formula	symmetry	case	experimental value	theory	remark	result
In8Ir(PF6)7F6	P-1	-	-	r2SCAN	-	shear modulus 4 GPa; Young's modulus 12 GPa
Nb4PdCo2Se12	No. 12	electrons	-	r2SCAN+SOC	The undoped crystal's own electrons and holes change the coefficient by 10 μV/K or more up to 10²⁰ per cm³ at 300 K, up to 10²⁰ at 600 K and up to 10²⁰ at 900 K, and the second set's often at heavier doping and lower temperature too. Those values hang on the overlap, and on giving electrons and holes the same relaxation time. r2SCAN can close a real gap	Seebeck coefficient at 900 K (doping 1e+21 per cm³) -44 μV/K
keatite (SiO2)	P43212	(001) surface, ending in half a plane of O over half a plane of O, O, 3 Si, O, 2 O, 2 O, O, 3 Si, O, 2 O, 2 O, O, 3 Si, O and 2 O, from the bulk band edges	SiO2 (amorphous): surface ionisation energy = 9.4 eV	r2SCAN	-	surface ionization energy 10.07 eV
ScNiTlF6	No. 149	-	-	r2SCAN	-	shear modulus (Hill average) 13.87 GPa; Young's modulus (Hill average) 37.38 GPa; elastic constant C11 75.62 GPa; elastic constant C12 43.40 GPa; elastic constant C13 28.85 GPa; elastic constant C33 41.69 GPa